With HSEsol, we obtain for OsO4 in C2/c an a of 9.664 angstrom, a unit-cell edge length b of 4.638 angstrom, a cell parameter along the c axis of 8.795 angstrom and a β of 116.40 deg.
With DFT (PBEsol), we obtain for Gd2B3C2 in Cmmm an a of 3.383 angstrom, a unit-cell edge length b of 13.65 angstrom, a cell parameter along the c axis of 3.665 angstrom, a theoretical density of 7.281 g/cm³, a nearest-neighbor distance averaged over all atoms of 1.777 angstrom and a closest atom–atom distance of 1.441 angstrom.
With hybrid DFT (HSE06), we obtain for RaSb$_2$O$_6$ in P$\bar{3}$1m, trigonal an a of 5.334 angstrom, a cell parameter along the c axis of 5.982 angstrom, a theoretical density of 6.371 g/cm³, a nearest-neighbor distance averaged over all atoms of 2.083 angstrom, a shortest Sb–neighbor distance in the first coordination shell of 1.995 angstrom and a largest Sb–ligand distance in the first coordination shell of 1.995 angstrom.
Calculations on Ta$_2$MgS$_4$ in Imm2, orthorhombic (under 12 GPa pressure) with hybrid DFT (HSE06) yield an a of 3.226 angstrom, a unit-cell edge length b of 12.88 angstrom, a cell parameter along the c axis of 5.534 angstrom, a theoretical density of 7.427 g/cm³, a nearest-neighbor distance averaged over all atoms of 2.419 angstrom and a shortest Mg–neighbor distance in the first coordination shell of 2.462 angstrom.